Compound  Space group  System  Functional  Na storage capacity down to 0.05 V [mAh/g]
Na4GeO4  P-1  metal: Na, role: anode  r²SCAN  0